Crystal  Symmetry  Functional  Al quadrupolar coupling magnitude [MHz]  Maximum aluminum nuclear quadrupole resonance (NQR) frequency [MHz]
orthorhombic LaAu3Al2  Cmcm  r2SCAN  5.49  1.55